CaO3Ti (R-3, no. 148) | rigid-ion Morse (force field) | volume of the unit cell (hexagonal axes): 370.7 Å³ | number of atoms in the cell: 30
Al4CoMn8Ni3 (P-43m, no. 215) | SevenNet-0 (machine-learned potential) | unit cell volume: 192.4 Å³ | number of atoms in the cell: 16 | volume per atom: 12.03 Å³
Rb2Ge2PAs (P3m1) | SOGGA11 | volume of the conventional unit cell: 176.3 Å³ | number of formula units Z: 1
Co3NiSi4Ti2 (C222, no. 21) | DFT (PBEsol) | unit cell volume (20 atoms): 249.8 Å³ | volume per atom: 12.49 Å³
BeGaO4V (Pnma, no. 62) | r2SCAN meta-GGA | unit cell volume (Z = 4): 259.0 Å³
BiSb (P6_3/mmc, no. 194) | TPSS | volume of the unit cell: 130.2 Å³ | number of atoms in the cell: 4
Al2BGaSb4 (Pm, no. 6) | optPBE-vdW | cell volume V: 217.9 Å³ | number of atoms in the cell: 8
C3GeSi4 (P-43m, no. 215) | DFT (PBEsol) | volume of the unit cell: 100.7 Å³ | number of formula units Z: 1
Cu2As (P4/nmm) | DFT (PBEsol) | volume of the unit cell: 82.35 Å³ | number of atoms in the cell: 6
NNaOSi (R3m, no. 160) | DFT (PBE) | conventional cell volume (hexagonal axes): 209.4 Å³ | number of atoms in the cell: 12
CoO4Re (Cmmm, no. 65) | r2SCAN+U+rVV10 | volume of the unit cell: 254.2 Å³ | number of formula units Z: 4
Hg3S4Te2Zn3 (P3m1, no. 156) | MACE-MPA-0 (machine-learned potential) | cell volume (Z = 1): 318.4 Å³
ordered InP0.5Sb0.5 (R3m, no. 160) | PET-OMat-S (machine-learned potential) | cell volume V (hexagonal axes, 12 atoms): 376.4 Å³
AlLuO7Si2 (C2/c, no. 15) | DFT (PBEsol) | conventional cell volume: 496.9 Å³ | number of atoms in the cell: 44
Hg2STe3Zn2 (Pm, no. 6) | Stillinger-Weber (force field) | unit cell volume (8 atoms): 226.2 Å³
CuPtZr4 (P4/mmm, no. 123) | MACE-MPA-0 (machine-learned potential) | unit cell volume (6 atoms): 118.7 Å³ | volume per atom: 19.78 Å³